Calculated properties

According to PBE+rVV10L, Cd2TeSe in P4mm has a unit cell volume of 110.3 Å³ and a number of formula units Z of 1.
At the PET-MAD-S 1.6 (machine-learned potential) level, orthorhombic ordered Mg0.25Cd0.5Hg0.25Te in Amm2, orthorhombic shows a unit cell volume of 557.9 Å³ and a number of atoms in the cell of 16.
At the GAM level, tetragonal CsK2OBr in P4/mmm, tetragonal shows a unit cell volume of 171.4 Å³, a number of formula units Z of 1 and a volume per atom of 34.28 Å³.
At the DFT (r2SCAN) level, FeTe2 in C2/m shows a unit cell volume of 153.2 Å³, a number of atoms in the cell of 6 and a volume per atom of 25.53 Å³.
According to DFT-PBEsol, HfSiO4 in P2 has a unit cell volume (18 atoms) of 278.2 Å³ and a volume per atom of 15.45 Å³.
At the DFT (r2SCAN) level, Nb2RhIr9 in P4/mmm shows a unit cell volume (Z = 1) of 175.2 Å³ and a volume per atom of 14.60 Å³.
At the DFT (r2SCAN) level, tetragonal PdTa2 in I4/mcm, tetragonal shows a unit cell volume of 207.4 Å³, a number of atoms in the cell of 12 and a volume per atom of 17.29 Å³.
According to r2SCAN+D3(BJ), trigonal VHf2S2Se4 in P-3m1, trigonal has a unit cell volume of 204.0 Å³, a number of formula units Z of 1 and a volume per atom of 22.67 Å³.
At the DFT (r2SCAN) level, galena (PbS) shows a unit cell volume (Z = 4) of 213.2 Å³.
According to r2SCAN+rVV10, triclinic C14H6Br4F4I2N6 in P-1, triclinic has a unit cell volume of 527.0 Å³, a number of atoms in the cell of 36 and a volume per atom of 14.64 Å³.
According to DFT (r2SCAN), monoclinic Mn2Li2OTe2 in P21/m, monoclinic has a unit cell volume of 255.8 Å³, a number of atoms in the cell of 14 and a volume per atom of 18.27 Å³.
At the MACE-MPA-0 (machine-learned potential) level, hexagonal RuCaO3 in P6322, hexagonal shows a unit cell volume (10 atoms) of 135.0 Å³.